* Ni8PtCo2 [C2/m]: HSE06 mean density of states in a window of roughly ±0.4 eV centred on EF 0.364 states/eV per atom
* Ti3ScC4 [Pm-3m]: r2SCAN compression modulus 233 GPa
* W2CuBiO8 [P-1]: r2SCAN C24 2.2 GPa, C25 10.1 GPa, C26 -38.7 GPa, C34 8.5 GPa, C35 -13.8 GPa, C36 -20.1 GPa
* LiPd(10-10) (P-6m2)/Ba2ZnAs2(110) (Ibam): r2SCAN+rVV10 with HSE06 band edges (remark: this method failed a lab check: a barrier's change between two metals on one substrate) n-type barrier height 0.342 eV, p-type barrier height 0.775 eV
* Zn2AuPd8 [C2/m]: r2SCAN density of states at the Fermi level 0.69 per eV per atom
* Sr5Al2Sb6 [Pbam]: r2SCAN+rVV10 cell volume per atom 33 Å³ per atom
* Li2EuGeS4 [I-42m]: r2SCAN and HSE06 (remark: signs depend on the cell's orientation) piezoelectric strain coefficient d14 -0.2 pC/N, piezoelectric strain coefficient d36 -14.4 pC/N
* SnGe5 [P21/m], +1.5% biaxial strain parallel to (001): r2SCAN cell volume per atom 25 Å³ per atom
* Al2AuPd2 [P4/mbm]: r2SCAN formation energy from the elements -0.7 eV/atom
* LaAlO3(11-20) (R-3c) with a Nb3Ge(110) (Pm-3n) overlayer: r2SCAN+rVV10 shortest interatomic distance across the interface 1.99 angstrom, interface dipole Δ 0.386 eV
* Mo3Pt [P2/m]: HSE06 mean density of states in a window of roughly ±0.4 eV centred on EF 0.626 states/eV per atom
* As2S5 [Fdd2], n-type carriers: r2SCAN + spin-orbit coupling (S²σ/τ)_max at T = 300 K 10 ×10¹⁰ W/(m K² s), (S²σ/τ)_max at T = 600 K 21 ×10¹⁰ W/(m K² s), (S²σ/τ)_max at T = 900 K 27 ×10¹⁰ W/(m K² s)